DFT results

crystal	symmetry	functional	remark	double layer's capacitance in RPBE [μF/cm²]	potential of zero charge in RPBE [V]
monoclinic PdGeSb	P2₁/c	RPBE	on (100)	15.4	-0.15